DFT results

## Hg2SnSiAs4 (I-4, #82)
r2SCAN+rVV10 results
shear elastic modulus: 28.8 GPa
Young's modulus: 75.0 GPa
Poisson's ratio: 0.30
theoretical density: 6.80 g/cc
bulk modulus of elasticity: 63.5 GPa
universal anisotropic index: 0.74

## SrCoGe (P4/nmm, #129)
r2SCAN+rVV10 results
shear elastic modulus: 24.4 GPa
Young's modulus: 57.2 GPa
Poisson's ratio: 0.17
theoretical density: 5.06 g/cc
bulk modulus of elasticity: 25.1 GPa
universal anisotropic index: 2.0